Computed values

optB88-vdW predicts that α-iron phosphate (remark: not the ground state) has a unit cell volume (Z = 3) of 231.6 Å³. DFT-r2SCAN gives orthorhombic Sn2PtPd2Rh in Pmc21, orthorhombic a unit cell volume (12 atoms) of 199.7 Å³ and a volume per atom of 16.64 Å³. DFT-r2SCAN predicts that tetragonal GaNi2Mg in P4/mmm, tetragonal has a unit cell volume of 51.33 Å³, a number of formula units Z of 1 and a volume per atom of 12.83 Å³. DFT (LDA) predicts that cubic gallium phosphide has a unit cell volume of 157.1 Å³ and a number of atoms in the cell of 8. DFT-r2SCAN predicts that Ca2Zn2GeSn in P-6m2 has a unit cell volume of 140.4 Å³ and a number of atoms in the cell of 6. DFT (LDA) gives trigonal Ti2ScCaBa2O9 in P-3m1, trigonal a unit cell volume of 184.9 Å³ and a number of atoms in the cell of 15. HSE06+D3 predicts that monoclinic Au2HgGeTe2Se2 in C2, monoclinic has a unit cell volume (16 atoms) of 419.5 Å³. r2SCAN+D3(BJ) gives orthorhombic C6H4IN3 in Fdd2, orthorhombic a unit cell volume of 2935 Å³ and a number of atoms in the cell of 224.